1. Na2LiBiCl6 (space group R3): r²SCAN+rVV10 shifted to the HSE06 gap zero-frequency electronic refractive index 1.85, clamped-ion dielectric permittivity ε(∞) 3.44, refractive index at 589 nm 1.91, optical birefringence (λ → ∞) 0.004, Δn(589 nm) 0.003, ν_d 23
2. tetragonal Y2Rh3IrGa4 (space group P-4m2): DFT (r2SCAN) nearest-neighbour Rh–Ga distance 2.42 angstrom, nearest-neighbour Ir–Ga distance 2.47 angstrom, nearest-neighbour Y–Rh distance 3.14 angstrom
3. tetragonal Y3Pd12Sn (space group P4/mmm): DFT (r2SCAN) interband ε_2 averaged over 800–2500 nm 23
4. BaMg2O3 (space group Immm): derived from r²SCAN, and from the RPA on the lowest face (on RPBE's orbitals, with r²SCAN's relaxation) Griffith fracture toughness K_Ic from the RPA surface energy 0.576 MPa √m
5. half-Heusler ScNiBi (space group F-43m), at 600 K: DFT (r2SCAN) 50% quantile of the κ_L-weighted phonon frequency distribution 60 cm⁻¹, 90% quantile of the κ_L-weighted phonon frequency distribution 98 cm⁻¹
6. monoclinic Ag4CdGe2S7 (space group Cc): r²SCAN with spin–orbit coupling (remark: The undoped crystal's own electrons and holes change the coefficient by 10 μV/K or more up to 10¹⁸ per cm³ at 900 K, and the second set's often at heavier doping and lower temperature too. Those values hang on the gap, and on giving electrons and holes the same relaxation time. r2SCAN usually makes a gap too narrow. HSE06 gives these bands a gap of 1.85 eV) intrinsic thermopower at 900 K -587 μV K⁻¹
7. Pd2PbBi4 (space group I4/mmm): optB86b-vdW V/N 25.5 Å3/atom
8. SnS2 on WTeSe: r²SCAN+rVV10 with HSE06 band edges conduction band discontinuity ΔE_c (positive if higher in SnS2) -0.986 eV
9. tetragonal ordered ZrSe0.75S0.25 (space group I4mm): PET-OMAD-S (machine-learned potential) V/N 19.2 Å3/atom
10. Fm-3m CsF(100) on Pnma P2O5(100): r²SCAN+rVV10 work of interfacial separation 0.10 J m⁻², shortest distance across the interface 3.03 angstrom, dipole potential step across the interface -0.05 eV
11. hexagonal Mg3AgAu5 (space group P63/mcm): DFT (r2SCAN) unscreened free-electron (Drude) plasma energy 6.88 eV, smallest principal Drude plasma energy ħω_p 6.83 eV, plasmonic figure of merit −ε′/ε″ at 633 nm 2.1, solar absorptance α_s (opaque) 18 %, daylight transmittance of a 10 nm film 35 %, width of the photon-energy range with hyperbolic dispersion 0.00 eV
12. ZnAl2GeN4 (space group I-42m): Boltzmann equation in r²SCAN proportion of κ_L due to wave-like phonon tunnelling at 300 K (Boltzmann equation, r2SCAN) 0.23 %, ratio of κ_L in the most conductive direction to that in the least conductive at 300 K (Boltzmann transport, r²SCAN) 1.11, minimum over directions of the lattice thermal conductivity κ_l at 300 K from r2SCAN Boltzmann transport 73.56 W/(m·K), r2SCAN Boltzmann-equation mean phonon linewidth relative to frequency at 300 K 0.43 %, κ_l,avg at T = 300 K (r²SCAN) 79.0 W/(m·K)
13. tetragonal CaNi4GeP2 (space group P4/mmm): DFT (LDA) E_f -0.68 eV/atom
14. orthorhombic Ag2NiI4 (space group Fmm2): r²SCAN+U+rVV10 net spin moment 0.00 μB/atom
15. cubic RbKTe (space group F-43m): r²SCAN+rVV10 electron band mass 0.32 m₀
16. tetragonal Sc3RuPd2 (space group P4/mmm): DFT-PBEsol bulk modulus B_0 134 GPa
17. orthorhombic TiTaNi5Pt (space group Pmm2): PET-OMat-S (machine-learned potential) (remark: without LO-TO splitting) top zone-centre optical mode 252 cm⁻¹
18. orthorhombic MgGaCrS4 (space group Imma), at 300 K: DFT (r2SCAN) lattice contribution to the thermal conductivity 6.9 W/(m·K), isotopically pure lattice thermal conductivity 7.0 W/(m·K), lattice thermal conductivity of a polycrystal with 100 nm grains 3.6 W/(m·K), phonon thermal diffusivity D_ph 3.6 mm²/s, heat capacity at constant volume (C_v) 1.91 MJ/(m³ K), heat-capacity-weighted mean anharmonic linewidth relative to frequency (%) 1.6
19. SiGe (Ge fraction 0.59375)/SiGe (Ge fraction 0.78125), strained to Si0.75Ge0.25 (001): HSE06 with spin–orbit coupling conduction band discontinuity ΔE_c (positive if higher in Si0.21875Ge0.78125) 0.0741 eV, valence band discontinuity ΔE_v (positive if higher in Si0.40625Ge0.59375) -0.198 eV, theoretical band gap E_g of Si0.40625Ge0.59375 0.834 eV, theoretical band gap E_g of Si0.21875Ge0.78125 0.710 eV
20. cubic Mn2CoAl (111) surface (space group F-43m), terminated by a half-occupied layer of Mn over Al: DFT (r2SCAN) electron work function 3.81 eV
21. rhombohedral HfZrInC (space group R3m): DFT (r2SCAN) (ρλ)_max (worst transport axis) 159 ×10⁻¹⁶ Ω m²
22. Sc3Ni2Zn (space group P4/mmm), +2.4% biaxial strain in the (100) plane: r²SCAN-L density of electronic states g(E) within roughly 0.2 eV on either side of the Fermi level 0.726 states/eV per atom, E_strain 8.081 meV/atom, mean in-plane stress (negative in compression) 3.531 GPa
23. tetragonal Si3Ge (112) [diamond structure (110)]/tetragonal Ga2AsP (100) [zincblende (110)] interface, coincidence cell 2: r²SCAN+rVV10 (remark: not checked against measurements) valence band discontinuity ΔE_v (positive if higher in Si3Ge) 0.26 eV, conduction band discontinuity ΔE_c (positive if higher in Si3Ge) -0.67 eV
24. Ti0.25Zr0.75B2 (space group P6/mmm), random alloy: DFT (r2SCAN) mixing energy per atom (ΔE_mix) 30.6 meV/atom, regular solution parameter Ω 0.490 eV per shared site, calculated density 5.71 g cm⁻³, relative volume deviation from Vegard's law 0.6 %
25. orthorhombic Cs2CoSe2 (space group Ibam): r²SCAN+rVV10 elastic constant C44 -0.1 GPa, elastic constant C55 11.5 GPa, elastic constant C66 2.4 GPa
26. Ta-terminated Ta2N (10−11) (ε-Fe2N type)–Bi (0001) interface: r²SCAN+rVV10 work of separation (WoS) 2.72 J m⁻², work of adhesion (capped at twice the metal surface energy) 0.62 J m⁻², contact angle 0 °, interfacial separation 1.30 angstrom
27. TaOI2 (space group C2/m), N on O's site, in equilibrium with the phases into which the crystal would decompose: r²SCAN+rVV10 with HSE06 band edges midgap formation energy 2.40 eV
28. tetragonal Mn3Ga2Cr12Se24 (space group I-4m2): DFT (r2SCAN) electron band mass 0.54 m₀
29. TiNbWZn (space group P4mm): DFT (r2SCAN) nearest-neighbour Nb–W distance 2.74 angstrom, nearest-neighbour Ti–Zn distance 2.74 angstrom
30. orthorhombic Cd3(BO3)2 (space group Pnnm): DFT (r2SCAN) elastic constant C11 216 GPa, elastic constant C12 102 GPa, elastic constant C13 98.5 GPa, elastic constant C22 181 GPa, elastic constant C23 78.2 GPa, elastic constant C33 202 GPa
31. triclinic Zn2MnTaO6 (space group P1): r²SCAN+U magnitude of the Ta quadrupole coupling constant 1207 MHz, highest Ta NQR frequency 257 MHz
32. rhombohedral Ag3AsSe3 (space group R3c), +0.75% biaxial strain in the (0001) plane: vdW-DF theoretical minimum vertical band gap 1.241 eV